Crystal & Symmetry & Case & Theory & Remark & Result & lab value \\
\hline
KCu$_3$Au$_2$ intermetallic & P6/mmm, No. 191 & - & r2SCAN meta-GGA & - & volume 18.0 Å³ per atom & - \\
K$_3$PuO$_4$(OH)$_2$·2H$_2$O & P2$_1$/c, No. 14 & - & r²SCAN+U & - & electrons per atom (filled shells, K 3p) 6.0; band centre from the valence band top (filled shells, K 3p) -11.61 eV; electrons per atom (filled shells, Pu 6d) 1.7; band centre from the valence band top (filled shells, Pu 6d) -3.05 eV; electrons per atom (filled shells, Pu 5f) 4.8; band centre from the valence band top (filled shells, Pu 5f) -1.64 eV & - \\
SrAu$_{10}$Zn$_2$ intermetallic & Fmmm, No. 69 & - & r2SCAN meta-GGA & - & states at Fermi level with spin-orbit coupling 0.28 per eV per atom & - \\
Zr$_4$Ru$_3$Ir intermetallic & Pmmm, No. 47 & - & r2SCAN meta-GGA & - & interband ε2 (0.5 eV) 64; interband ε2 (0.75 eV) 39; interband ε2 (1 eV) 29; interband ε2 (1.25 eV) 25; interband ε2 (1.5 eV) 24; interband ε2 (2 eV) 19 & - \\
BaMg4In8 & I4/mmm & - & r2SCAN meta-GGA & - & width of hyperbolic range 0.00 eV; mean interband ε2 from 800 to 2500 nm 59 & - \\
ScFe$_6$Ga$_6$ intermetallic & Immm, No. 71 & - & r2SCAN meta-GGA & - & absorption of a small sphere in water (400 to 700 nm) 15 μm²/μm³; absorption of a small sphere in water (700 to 1350 nm) 4.9 μm²/μm³ & - \\
indium iridium selenide InIrSe$_3$ & R-3, No. 148 & (2-1-16) face, Se termination above Se and In$_2$Ir$_2$Se$_2$ & r²SCAN+rVV10 & - & outer atoms move out from slab middle (Se) 0.01 Å & - \\
lanthanum manganese phosphide LaMn$_2$P$_4$ & I4/mmm, No. 139 & - & r2SCAN meta-GGA & - & density 5.08 g/cm³; energy above competing phases 172 meV/atom; cohesive energy 4.12 eV/atom; states at Fermi level 0.36 per eV per atom & - \\
AgSbO$_7$Se$_2$ & Cmcm, No. 63 & (100) face, Se termination above O, from the bulk band edges & r²SCAN+rVV10 & - & surface electron affinity 2.95 eV & - \\
Cu3PSe4 & I-42m & Se vacancy, in the growth that favours it most & r²SCAN with HSE06 band edges & further charges may be stable & formation energy with Fermi level in mid gap 1.21 eV & - \\
sodium protactinium tantalum nitride Na$_3$Pa$_2$TaN$_6$ & C2/m, No. 12 & - & r2SCAN meta-GGA & - & mean Bader charge (Na) 0.85 e; mean Bader charge (Pa) 2.51 e; mean Bader charge (Ta) 2.55 e; mean Bader charge (N) -1.69 e & - \\
rubidium bismuth selenide Rb$_8$Bi$_2$Se & Immm, No. 71 & - & r²SCAN+rVV10 & - & energy above hull 17 meV/atom; cohesive energy 1.99 eV/atom; density 4.02 g/cm³; formation energy with spin-orbit coupling -0.669 eV/atom & - \\
Cu$_2$Fe$_3$VP$_6$O$_{24}$ & P1, No. 1 & - & r²SCAN+U & - & effective density of valence states at 300 K 3.2e+20 per cm³; distance to the next valence band of its spin 0.47 eV; distance to the valence top of the other spin 0.36 eV & - \\
Na2LiScCl6 & R3 & neutral Sc-on-Na antisite (site 2 of 2), 40-atom cell & r²SCAN+D3(BJ)-ATM & - & net spin moment of the cell 2 μB; largest spin moment on one atom 0.516 μB & - \\
Y$_2$O$_4$ & C2/m, No. 12 & (010) face, YO$_2$ termination above YO$_2$ & r2SCAN meta-GGA & - & surface energy 1.48 J/m² & - \\
LiBa4Ta3O12 & P63mc & - & revPBE & - & formation energy -2.81 eV per atom & - \\
Sr3Ti2ZrO9 & P-3m1 & +2.4% biaxial strain in the (0001) plane & r2SCAN meta-GGA & - & lowest optical phonon at the zone centre (negative if imaginary) -105.9 cm⁻¹; mean electronic relative permittivity 5.108; long-wavelength refractive index (mean over directions) 2.260; birefringence (extraordinary less ordinary index) -0.036 & - \\
vanadium zirconium titanium silicide V$_2$ZrTiSi$_4$ & Pm, No. 6 & - & r2SCAN meta-GGA & - & volume 14.7 Å³ per atom & - \\
titanium iron antimonide Ti$_2$Fe$_3$Sb & P-3m1, No. 164 & double counting: fixed, bands: pbesol, kelvin: 600 & PBEsol+DMFT at 600 K with a fixed double counting & - & magnetic ions' share of the states at the poorer edge of the gap by DMFT, taken as 0 if there is no gap or a wide band sets it 0.00 % & - \\
V$_3$W$_5$ intermetallic & P4/mmm, No. 123 & - & Eliashberg theory (on r²SCAN's linear response, with PBEsol's spin-orbit correction) & - & Sommerfeld coefficient γ in r2SCAN, with any correction for spin-orbit coupling 10.26 mJ/(mol K²); superconducting temperature by anisotropic Eliashberg theory in r2SCAN, with any correction for spin-orbit coupling 0.0 K; electron-phonon coupling λ 0.20; superconducting temperature by isotropic Eliashberg theory in r2SCAN, with any correction for spin-orbit coupling 0.0 K; product of λ and the phonons' mean square energy in r2SCAN, with any correction for spin-orbit coupling 136 meV²; logarithmic mean energy of the phonons that couple 21.2 meV & - \\
yttrium cobalt arsenide Y$_2$CoAs & Amm2, No. 38 & - & r2SCAN meta-GGA & - & states at the Fermi level per eV per atom of its element (Y 4d) 0.46; states at the Fermi level per eV per atom of its element (Co 3d) 0.28; states at the Fermi level per eV per atom of its element (As 4s) 0.004; states at the Fermi level per eV per atom of its element (As 4p) 0.058 & - \\
Ba2Zn5Al3 & P-4m2 & - & r2SCAN meta-GGA & - & bulk modulus 51 GPa & - \\
ZnGa$_3$Al$_3$ intermetallic & R3, No. 146 & - & r2SCAN meta-GGA & - & magnetic moment 0.00 μB per atom & - \\
wurtz-stannite CdAg$_2$GeS$_4$ & - & - & HSEsol & - & calculated band gap 1.71 eV & CdAg2GeS4 (orthorhombic): band gap 2.32 eV \\